| Formula | Symmetry | Case | Theory | Remark | Surface energy σ [J m-2] |
|---|---|---|---|---|---|
| (111) MnSb2 surface | Pa-3 | t_film = 11.2 Å | MS-PBEl | doubtful: it includes the strain energy of another functional's geometry | 0.71 |
| (111) Ba3Ca2N6Si2 surface | C2/c | - | DFT-r2SCAN | - | 0.98 |
| (110) tetragonal PSn surface | - | top layer PSn, then PSn | DFT-r2SCAN | - | 0.50 |
| (11-20) Ru5Si4W surface | R-3m | - | DFT-r2SCAN | perhaps lowered by a distortion | 1.51 |
| Ti4CoGe3 | I4/mcm | (101) surface, 8.8 Å film | DFT-HSE06 | doubtful: it includes the strain energy of another functional's geometry | 1.89 |
| (100) CrLaN4Y surface | P2_1/m | t_film = 10.5 Å | DFT-r2SCAN | - | 1.32 |
| (10-17) ordered Bi2Te1.5Se1.5 surface | R3m | - | r²SCAN+rVV10 | - | 0.48 |
| (100) Ge2LaRhZn surface | I-4m2 | t_film = 4.2 Å | r²SCAN+SOC | - | 1.21 |
| (010) Al4As4Ga3P2Sb surface | Imm2 | - | DFT-r2SCAN | - | 0.63 |
| (001) AlPS4 surface | P-42c | - | r²SCAN+rVV10 | - | 0.14 |
| (110) Heusler Co2GaTa surface | - | top layer Co2GaTa, then Co2GaTa | DFT-r2SCAN | - | 2.59 |
| (211) Na2Se2Zn surface | Ibam | - | r²SCAN+rVV10 | - | 0.45 |
| Sr3Ga8 | Immm | (110) surface | DFT-r2SCAN | - | 0.89 |
| (010) PbSSnTe surface | Cm | t_film = 10.7 Å | DFT-HSE06 | - | 0.27 |
| BaAgScTe3 | P21/m | (100) surface, ending in Ag over Te | r²SCAN+rVV10 | - | 0.62 |
| (011) Cu2S2SeSi surface | Imm2 | - | DFT-r2SCAN | may be polar | 0.42 |